Calculated properties

With r2SCAN + SOC, we obtain for p-type conduction in Ca₃Sn₂O₇ (space group Cmc2₁, no. 36) (remark: The holes are so heavy that they may hop rather than move in bands, which the calculation assumes) an absolute Seebeck coefficient S(T = 600 K) at doping level N = 1e+18 cm⁻³ of 856 μV K⁻¹, an absolute Seebeck coefficient S(T = 600 K) at doping level N = 1e+19 cm⁻³ of 657 μV K⁻¹, an absolute Seebeck coefficient S(T = 600 K) at doping level N = 1e+20 cm⁻³ of 459 μV K⁻¹ and an absolute Seebeck coefficient S(T = 600 K) at doping level N = 1e+21 cm⁻³ of 262 μV K⁻¹.